Task: estimate the DFT-PBEsol result for Heusler AlPd₂Hf in Fm3̄m (external pressure of 8 GPa).
Answer: N(E) within ~0.2 eV of EF 0.570 states/eV per atom and mean Fermi speed 4.665 10⁵ m/s